Compound & Functional & Theoretical Eg [eV] \\
\hline
double perovskite Ba2CaTeO6 & GW (G₀W₀@r²SCAN) & 6.0 \\